compound, symmetry, functional, result
ThLa₃, P4/mmm, r2SCAN+rVV10, unit cell volume 138.1 Å³; number of formula units Z 1
V₂CGe MAX phase, -, SevenNet-0 (machine-learned potential), unit cell volume 95.50 Å³; number of atoms in the cell 8
K2AgCuO4, Immm, DFT (r2SCAN), unit cell volume 289.0 Å³; number of formula units Z 2
Al₂CuNi₂Pt, P4mm, DFT-PBEsol, cell volume (6 atoms) 73.47 Å³
HfSe₂, R3̄m, rVV10, unit cell volume (hexagonal axes) 237.6 Å³; number of formula units Z 3
Ag₃ScAs₂O₈, C2/m, DFT-PBEsol, cell volume 369.5 Å³; number of atoms in the cell 28
Al₂AgLiS₄, I4̄2m, DFT-PBEsol, volume of the unit cell (16 atoms) 319.1 Å³
InScCu₂O₄, R3̄m, CAM-B3LYP, unit-cell volume (hexagonal axes) 638.4 Å³; number of atoms in the cell 48